Computed values

## Mg₂YSi₂ (magnesium yttrium silicide) (P4/mmm)
PBEsol results
unit-cell volume (5 atoms): 98.59 Å³
volume per atom: 19.72 Å³

## HfC (hafnium(IV) carbide) (P6₃mc)
PET-OMat-S (machine-learned potential) results
remark: doubtful: it relaxed to a cell whose proportions differ from the given one's by over 8%
unit-cell volume (Z = 4): 123.0 Å³
volume per atom: 15.37 Å³

## intermetallic HfAgCu (P4/nmm)
TPSS results
unit-cell volume (6 atoms): 99.24 Å³

## pyrochlore samarium dititanate
r²SCAN+rVV10 results
unit-cell volume (88 atoms): 1065 Å³